Computed values

## C₅HN₇ (P2₁/c)
r2SCAN+rVV10 results
mh* at 11° from [101]: 7.0 m₀
hole effective mass along [010]: 7.3 m₀
mh* at 7° from [101̄]: 11 m₀

## Li₅Ni₄N₄ (P6̄m2)
r²SCAN results
formation energy per atom: -0.2 eV/atom